Simulation summary

Formula, Space group, System, Theory, E_form (EF at midgap) [eV]
Al14Mg3O24, "Cm, No. 8", "Si replacing Al, 2a position (0.67, 0, 0.67), optimal growth conditions for forming this defect", r2SCAN with HSE06 band edges, -0.05